Computed values

GeO8SiSn2 (Imm2, #44) | MACE-MPA-0+D3(BJ) (machine-learned potential) | volume of the conventional unit cell (24 atoms) 253.0 Å³